* orthorhombic Sr₂Ta₂O₇ (Cmcm): a search for surface states (r2SCAN) theoretical energy depth to which empty surface states extend into the bandgap 0.00 eV, theoretical in-gap extent of occupied surface states above the bulk VBM 0.12 eV, theoretical total in-gap energy width of surface states 0.12 eV